Computed values

When orthorhombic AuBa2Se in Pmmn, #59 is calculated with r2SCAN+rVV10, the r.m.s. amplitude of vibration of selenium parallel to the a axis at 298 K is 0.119 Å, the b-axis RMS displacement of Se at 298 K is 0.118 Å and the rms thermal displacement of Se atoms parallel to c at 298 K is 0.121 Å.
When triclinic Al3GaO6 in P-1, #2 is calculated with r2SCAN, the r.m.s. amplitude of vibration of gallium parallel to the a axis at 298 K is 0.055 Å, the b-axis RMS displacement of Ga at 298 K is 0.056 Å, the rms thermal displacement of Ga atoms parallel to c at 298 K is 0.062 Å, the r.m.s. amplitude of vibration of aluminum parallel to the a axis at 298 K is 0.060 Å, the b-axis RMS displacement of Al at 298 K is 0.057 Å and the rms thermal displacement of Al atoms parallel to c at 298 K is 0.060 Å.
We ran r2SCAN+U on BiMn2O2(PO4) in Pnma and found that its r.m.s. amplitude of vibration of phosphorus parallel to the a axis at 298 K is 0.087 Å, its b-axis RMS displacement of P at 298 K is 0.076 Å, its rms thermal displacement of P atoms parallel to c at 298 K is 0.080 Å, its r.m.s. amplitude of vibration of oxygen parallel to the a axis at 298 K is 0.124 Å, its b-axis RMS displacement of O at 298 K is 0.114 Å and its rms thermal displacement of O atoms parallel to c at 298 K is 0.103 Å.
We ran r2SCAN on rhombohedral Sr3InB3O9 in R-3, #148 and found that its rms thermal displacement of O atoms parallel to c at 298 K is 0.086 Å and its root-mean-square displacement of oxygen perpendicular to the c axis at 298 K is 0.097 Å.
We ran r2SCAN+U on orthorhombic cobalt chromate in Cmcm, #63 and found that its r.m.s. amplitude of vibration of cobalt parallel to the a axis at 298 K is 0.077 Å, its b-axis RMS displacement of Co at 298 K is 0.081 Å, its rms thermal displacement of Co atoms parallel to c at 298 K is 0.076 Å, its r.m.s. amplitude of vibration of chromium parallel to the a axis at 298 K is 0.064 Å, its b-axis RMS displacement of Cr at 298 K is 0.070 Å and its rms thermal displacement of Cr atoms parallel to c at 298 K is 0.077 Å.
We ran r2SCAN on LiBeSb in P63mc and found that its rms thermal displacement of Li atoms parallel to c at 298 K is 0.156 Å, its root-mean-square displacement of lithium perpendicular to the c axis at 298 K is 0.136 Å, its rms thermal displacement of Be atoms parallel to c at 298 K is 0.103 Å, its root-mean-square displacement of beryllium perpendicular to the c axis at 298 K is 0.095 Å, its rms thermal displacement of Sb atoms parallel to c at 298 K is 0.076 Å and its root-mean-square displacement of antimony perpendicular to the c axis at 298 K is 0.079 Å.
When BaAl4 in I4/mmm is calculated with r2SCAN, the rms thermal displacement of Ba atoms parallel to c at 298 K is 0.102 Å, the root-mean-square displacement of barium perpendicular to the c axis at 298 K is 0.087 Å, the rms thermal displacement of Al atoms parallel to c at 298 K is 0.092 Å and the root-mean-square displacement of aluminum perpendicular to the c axis at 298 K is 0.107 Å.
We ran r2SCAN on orthorhombic copper indium sulfide in Pna21, #33 and found that its r.m.s. amplitude of vibration of sulfur parallel to the a axis at 298 K is 0.102 Å, its b-axis RMS displacement of S at 298 K is 0.101 Å and its rms thermal displacement of S atoms parallel to c at 298 K is 0.098 Å.
When tetragonal Hf3Te2 in I4/mmm, #139 is calculated with r2SCAN+rVV10, the rms thermal displacement of Hf atoms parallel to c at 298 K is 0.078 Å, the root-mean-square displacement of hafnium perpendicular to the c axis at 298 K is 0.074 Å, the rms thermal displacement of Te atoms parallel to c at 298 K is 0.081 Å and the root-mean-square displacement of tellurium perpendicular to the c axis at 298 K is 0.078 Å.
When tetragonal Sn2PtFeTa2 in I-42d, #122 is calculated with r2SCAN, the rms thermal displacement of Sn atoms parallel to c at 298 K is 0.062 Å and the root-mean-square displacement of tin perpendicular to the c axis at 298 K is 0.062 Å.
When tetragonal InAuSe2 in P42/m, #84 is calculated with r2SCAN+rVV10, the rms thermal displacement of Au atoms parallel to c at 298 K is 0.167 Å, the root-mean-square displacement of gold perpendicular to the c axis at 298 K is 0.183 Å, the rms thermal displacement of In atoms parallel to c at 298 K is 0.137 Å, the root-mean-square displacement of indium perpendicular to the c axis at 298 K is 0.215 Å, the rms thermal displacement of Se atoms parallel to c at 298 K is 0.175 Å and the root-mean-square displacement of selenium perpendicular to the c axis at 298 K is 0.184 Å.
We ran r2SCAN+U+rVV10 on monoclinic cobalt(II) tetrachloroaluminate in C2/c, #15 and found that its r.m.s. amplitude of vibration of chlorine parallel to the a axis at 298 K is 0.163 Å, its b-axis RMS displacement of Cl at 298 K is 0.172 Å and its rms thermal displacement of Cl atoms parallel to c at 298 K is 0.144 Å.
When orthorhombic Sc2Cu2O5 in Pna21, #33 is calculated with r2SCAN, the r.m.s. amplitude of vibration of oxygen parallel to the a axis at 298 K is 0.072 Å, the b-axis RMS displacement of O at 298 K is 0.080 Å and the rms thermal displacement of O atoms parallel to c at 298 K is 0.072 Å.
When triclinic BaP15 in P-1, #2 is calculated with r2SCAN+rVV10, the r.m.s. amplitude of vibration of barium parallel to the a axis at 298 K is 0.120 Å, the b-axis RMS displacement of Ba at 298 K is 0.126 Å, the rms thermal displacement of Ba atoms parallel to c at 298 K is 0.117 Å, the r.m.s. amplitude of vibration of phosphorus parallel to the a axis at 298 K is 0.125 Å, the b-axis RMS displacement of P at 298 K is 0.118 Å and the rms thermal displacement of P atoms parallel to c at 298 K is 0.127 Å.
When Ba3Al2Sn2 in Immm is calculated with r2SCAN, the r.m.s. amplitude of vibration of barium parallel to the a axis at 298 K is 0.111 Å, the b-axis RMS displacement of Ba at 298 K is 0.110 Å, the rms thermal displacement of Ba atoms parallel to c at 298 K is 0.116 Å, the r.m.s. amplitude of vibration of aluminum parallel to the a axis at 298 K is 0.100 Å, the b-axis RMS displacement of Al at 298 K is 0.141 Å and the rms thermal displacement of Al atoms parallel to c at 298 K is 0.101 Å.
When Cu2(PO4)F in C2/c is calculated with r2SCAN, the r.m.s. amplitude of vibration of oxygen parallel to the a axis at 298 K is 0.095 Å, the b-axis RMS displacement of O at 298 K is 0.089 Å, the rms thermal displacement of O atoms parallel to c at 298 K is 0.086 Å, the r.m.s. amplitude of vibration of fluorine parallel to the a axis at 298 K is 0.083 Å, the b-axis RMS displacement of F at 298 K is 0.114 Å and the rms thermal displacement of F atoms parallel to c at 298 K is 0.110 Å.